At the r2SCAN level, a (110)-oriented Co2VB4 surface [Immm, No. 71] (treated as non-magnetic) shows a surface energy of 2.71 J/m2. At the r²SCAN+rVV10 level, the (103) surface of BeGa2Se4 [I-42m] shows a surface energy of 0.58 J/m2.